SrRh2B2 [I4/mmm]
functional: PBEsol, harmonic, at constant volume
harmonic Cv(298 K) from PBEsol: 101.5 J/(mol K)

LiPtH2 [P4/mmm], element: H
functional: PBEsol, harmonic, at constant volume
harmonic Cv(298 K) from PBEsol: 65.6 J/(mol K)